First-principles data

formula & symmetry & functional & unit cell volume (hexagonal axes, 27 atoms) [Å³] \\
\hline
CsBi3O5 & R3m & r²SCAN & 867.5 \\